compound & symmetry & case & method & result \\
\hline
hexagonal calcium hydride & - & - & r²SCAN & energy spacing of the two uppermost valence bands 2.10 eV \\
BaAuGa3 & I4mm & - & r²SCAN & enthalpy of formation -0.58 eV atom⁻¹ \\
Cs3SO4H & P-43m & on the lattice of Cs3SO4F & MS2 & computed E_g 3.25 eV \\
MnAl12 & Im-3 & Zn substituting for Mn, 1 in 4 & r²SCAN & lattice parameter a 7.450 Å; average distance from the impurity site to the 12 nearest atoms 2.760 Å; ΔV/V (per-atom volumes) 1.432 % \\